Calculated properties

tetragonal GeO$_2$, H$_\text{i}$ | hybrid DFT (HSE06) | net magnetic moment of the defect with charge +1 0 μB
monoclinic ZrO2 (space group P21/c), Si on Zr's site | hybrid DFT (HSE06) | net magnetic moment of the defect with charge +1 1 μB | net magnetic moment of the defect with charge 0 0 μB | net magnetic moment of the defect with charge -1 1 μB
diamond cubic Si, (Al$_\text{Si}$–C$_\text{Si}$) defect complex | hybrid DFT (HSE06) | net magnetic moment of the defect with charge -1 0 μB
bixbyite Y$_2$O$_3$, (Al$_\text{Y}$–F$_\text{O}$) defect complex | hybrid DFT (HSE06) | net magnetic moment of the defect with charge +2 1 μB | net magnetic moment of the defect with charge +1 0 μB | net magnetic moment of the defect with charge 0 1 μB | net magnetic moment of the defect with charge -1 0 μB